DFT-r2SCAN run on CrFe₅Ir₆ (space group No. 71) finished: maximum ρλ over the transport axes = 27.4 ×10⁻¹⁶ Ω m²
DFT-r2SCAN run on MgNi₆As₄ (space group No. 187) finished: maximum ρλ over the transport axes = 17.2 ×10⁻¹⁶ Ω m²
DFT-r2SCAN run on ZrTi₄In₃ (space group No. 123) finished: maximum ρλ over the transport axes = 82.5 ×10⁻¹⁶ Ω m²
DFT-r2SCAN run on Mg₂Pd₃Au₂ (space group No. 12) finished: maximum ρλ over the transport axes = 13.6 ×10⁻¹⁶ Ω m²
DFT-r2SCAN run on VRhPt₄ (space group No. 36) finished: maximum ρλ over the transport axes = 14.6 ×10⁻¹⁶ Ω m², current spin polarization = -2 %
r2SCAN+rVV10 run on NiAgSb6 (space group C2/m) finished: maximum ρλ over the transport axes = 23.4 ×10⁻¹⁶ Ω m²
DFT-r2SCAN run on SrYMg₆ (space group No. 38) finished: maximum ρλ over the transport axes = 16.3 ×10⁻¹⁶ Ω m²
DFT-r2SCAN run on Ti3RhC (space group Imma) finished: maximum ρλ over the transport axes = 14.3 ×10⁻¹⁶ Ω m²
DFT-r2SCAN run on Sc2Al3Ge (space group R-3m) finished: maximum ρλ over the transport axes = 28.3 ×10⁻¹⁶ Ω m²
DFT-r2SCAN run on Ni2RhZn (space group Cmmm) finished: maximum ρλ over the transport axes = 8.42 ×10⁻¹⁶ Ω m², current spin polarization = 1 %
DFT-r2SCAN run on IrO(PO4) (space group C2/c) finished: maximum ρλ over the transport axes = 84.4 ×10⁻¹⁶ Ω m², current spin polarization = -19 %
DFT-r2SCAN run on CePd₂Ge₂ (space group No. 139) finished: maximum ρλ over the transport axes = 18.9 ×10⁻¹⁶ Ω m²